First-principles data

Measurements on Ba2SiO4 (Pnma) find a density of 5.48 g/cm³ (Eu2+-activated phosphor). orthorhombic Ba2SiO4 (Pnma) was studied in r2SCAN meta-GGA, where its energy above the hull (EAH) equals 0.0 meV per atom, its cohesive energy E_c equals 6.14 eV/atom and its density ρ equals 5.44 g/cc.

Within r2SCAN meta-GGA, the (001) facet of ordered In0.5Ga0.5N (I-42d, tetragonal) (remark: may be polar) is found to have a γ_surf of 2.29 J/m2.

Ba2ZnSi2 (C2/m, monoclinic) was studied in r2SCAN meta-GGA, where its formation energy from the elements equals -0.42 eV/atom.

GeVO4 (Cmmm, orthorhombic) was studied in r2SCAN+U, where its antiferromagnetic ordering temperature equals 13 K, its mean-field transition temperature T_MF equals 56 K, its θ_CW equals -62 K, its magnon energy bandwidth equals 25 meV, its maximum magnon propagation speed equals 11 km/s and its lowest magnon velocity equals 2.5 km/s.

Electrons in CuZn2GaS4 (I-42m) was studied in HSE06 + spin-orbit coupling, where its Seebeck coefficient S at T = 900 K and doping concentration 1e+18 cm⁻³ equals -436 μV K⁻¹, its Seebeck coefficient S at T = 900 K and doping concentration 1e+19 cm⁻³ equals -244 μV K⁻¹ and its Seebeck coefficient S at T = 900 K and doping concentration 1e+20 cm⁻³ equals -92 μV K⁻¹.

Within PET-OMat-S (machine-learned potential), a neutral missing C atom (VC) (next to 2 Ta and 4 Ti) in ordered TiTa0.5Nb0.5C2 (Pmmm, orthorhombic) (32-atom host supercell, chemical potentials taken from the elemental phases) is found to have an energy of formation of 0.51 eV.

L12 trititanium aluminide was studied in r2SCAN meta-GGA, where its interband part of Im ε(ω) at a photon energy of 3 eV equals 16 and its interband part of Im ε(ω) at a photon energy of 5 eV equals 8.3.

Mn migration by the interstitial mechanism in YOF (R-3m) (rhombohedral, charge +2, unpaired electrons: 5) was studied in HSE06 hybrid DFT (remark: In r2SCAN the search met a form with two or more host atoms on other elements' sites, 2.6 eV under the path's top), where its migration energy in the (0 0 1) plane equals 3.22 eV.

Within r2SCAN+rVV10, C8H6Br2Cl2CuN4 (P2_1/c, monoclinic) is found to have an EFG tensor eigenvalue V_zz for Cu of -9.83 ×10²¹ V/m², an electric field gradient asymmetry η at the copper nucleus of 0.06, a Cu quadrupolar coupling constant C_Q (absolute value) of 52.3 MHz, a highest Cu NQR frequency of 26.1 MHz, an EFG tensor eigenvalue V_zz for Br of 26.1 ×10²¹ V/m² and an electric field gradient asymmetry η at the bromine nucleus of 0.39.

Within r2SCAN+rVV10, SnTeSe (C2/m, monoclinic) (absolute temperature 300 K) is found to have a median MFP of heat-carrying phonons of 20 nm, a median group speed of heat-conducting phonon modes of 1.9 km/s and a κ-weighted median phonon relaxation time of 9.1 ps.

N replacing S (NS) in SrGaAlS4 (P4/nbm, tetragonal) was studied in DD-RSH-CAM, where its (+2/+3) CTL above the VBM equals 0.86 eV, its (+2/+3) CTL below the CBM equals 3.80 eV, its (-1/0) CTL above the VBM equals 2.14 eV and its (-1/0) CTL below the CBM equals 2.52 eV.

Ni8Ru (I4/mmm, tetragonal) was studied in r2SCAN meta-GGA, where its ε′(633 nm) equals -15 and its ε″(633 nm) equals 27.

Within r2SCAN meta-GGA, Y4Pd3Au (Pmm2, orthorhombic) is found to have an Y 4d PDOS at E_F (states/eV/Y atom) of 0.81, a Pd 4d PDOS at E_F (states/eV/Pd atom) of 0.096 and an Au 5d PDOS at E_F (states/eV/Au atom) of 0.052.

Within r2SCAN+rVV10, Sc2SbTe3 (P2_1/m, monoclinic) is found to have a magnetization M of 0.00 μB/atom.

BaSrAs2 (P-62m) was studied in r2SCAN+rVV10, where its shear modulus μ equals 20.1 GPa, its Young modulus equals 51.7 GPa, its Poisson coefficient equals 0.29, its density ρ equals 4.68 g/cc, its bulk modulus under hydrostatic loading equals 40.4 GPa and its universal anisotropy equals 0.08.

the orthorhombic Ag3PSe4(110)/monoclinic TiS3(101) heterojunction was studied in r2SCAN+rVV10 with HSE06 band edges, where its valence-band edge of Ag3PSe4 above that of TiS3 equals -0.0251 eV and its conduction-band edge of Ag3PSe4 above that of TiS3 equals 0.216 eV.